Simulation summary

[PBE+D3(BJ)] rhombohedral In2SSeTe in #160: volume of the conventional unit cell (hexagonal axes) = 385.7 Å³, number of formula units Z = 3, volume per atom = 25.71 Å³
[DFT-r2SCAN] monoclinic GaIn3Sb2PAs in #6: cell volume V = 235.8 Å³, number of formula units Z = 1, volume per atom = 29.48 Å³
[r2SCAN+rVV10] Si5O9(C2O4) in C2: volume of the unit cell (40 atoms) = 869.2 Å³, volume per atom = 21.73 Å³
[DFT-r2SCAN] triclinic In3GaGe10N16 in #1: cell volume V = 373.5 Å³, number of formula units Z = 1
[DFT-PBEsol] tetragonal Fe5Co2PtNi2 in #123: conventional cell volume = 114.9 Å³, number of formula units Z = 1
[DFT-r2SCAN] CaZnSnN2 in R-3m: unit-cell volume (hexagonal axes, Z = 6) = 469.2 Å³, volume per atom = 15.64 Å³
[TM] Hf4AuCdC2 in P-6m2: volume of the unit cell (8 atoms) = 132.8 Å³
[DFT-PBEsol] hexagonal LuCo3CuC in #191: cell volume = 138.0 Å³, number of atoms in the cell = 12
[DFT-r2SCAN] rhombohedral In3Al2N5 in #166: unit cell volume (hexagonal axes) = 326.6 Å³, number of formula units Z = 3
[DFT-r2SCAN] hexagonal TaN in #189: unit cell volume = 68.48 Å³, number of formula units Z = 3, volume per atom = 11.41 Å³
[LAK] tetragonal Ag4TeS5 in #87: cell volume (20 atoms) = 424.1 Å³, volume per atom = 21.21 Å³
[PET-MAD-S 1.6 (machine-learned potential)] rhombohedral Cd4SSe2Te in #160: cell volume (hexagonal axes) = 562.7 Å³, number of atoms in the cell = 24
[DFT (LDA)] scheelite-type CaWO4: volume of the unit cell = 291.9 Å³, number of formula units Z = 4
[BEEF-vdW] trigonal HfNbPtS6 in #156: conventional cell volume (9 atoms) = 201.1 Å³
[HSE06+D3] monoclinic Cu2HgSiTe3S in #8: unit cell volume (16 atoms) = 392.2 Å³
[EAM (force field)] rhombohedral Co2Pd2Ni in #160: conventional cell volume (hexagonal axes) = 192.2 Å³, number of formula units Z = 3
[DFT-r2SCAN] RuGe4 in P3121: unit-cell volume (Z = 3) = 261.1 Å³
[PET-MAD-S 1.6 (machine-learned potential)] monoclinic InSc3O6 in #8: volume of the conventional unit cell (Z = 2) = 246.4 Å³
[DFT-r2SCAN] W2RhC in P63/mmc: cell volume V = 103.9 Å³, number of atoms in the cell = 8
[PBE+D3(BJ)] cubic BiI in #221: unit-cell volume = 63.03 Å³, number of atoms in the cell = 2
[GFN1-xTB (tight binding)] PbSi5C3Ge3 in P3m1: unit cell volume (Z = 1) = 212.8 Å³
[HSE06+D3] Ge2HCl5 in P21/c: volume of the conventional unit cell (32 atoms) = 941.7 Å³, volume per atom = 29.43 Å³
[DFT-PBEsol] orthorhombic TiNbAl2 in #31: unit cell volume (8 atoms) = 128.9 Å³, volume per atom = 16.11 Å³
[PET-MAD-S 1.6 (machine-learned potential)] trigonal ScAlN2 in #156: volume of the conventional unit cell (4 atoms) = 49.50 Å³, volume per atom = 12.38 Å³
[DFT-r2SCAN] orthorhombic Hg12Te7 in #38: unit-cell volume = 1276 Å³, number of atoms in the cell = 38
[rev-vdW-DF2] Cs4Li3CuSe2S2 in P-4m2: volume of the conventional unit cell = 635.0 Å³, number of formula units Z = 2, volume per atom = 26.46 Å³
[GFN1-xTB (tight binding)] Ge7Si in Amm2: cell volume V = 384.8 Å³, number of formula units Z = 2, volume per atom = 24.05 Å³
[DFT-PBEsol] monoclinic MgCdPbSnTe4 in #10: cell volume V = 235.6 Å³, number of formula units Z = 1
[DFT-PBEsol] monoclinic TaTiCoRu5 in #6: cell volume V (Z = 1) = 109.5 Å³
[Tersoff (force field)] orthorhombic Ge in #63: volume of the unit cell = 181.0 Å³, number of atoms in the cell = 8, volume per atom = 22.63 Å³
[DFT-r2SCAN] trigonal SrMgPt2Ge2 in #164: volume of the unit cell = 120.4 Å³, number of atoms in the cell = 6
[DFT-r2SCAN] tetragonal LaCuAl3 in #107: unit-cell volume = 195.9 Å³, number of formula units Z = 2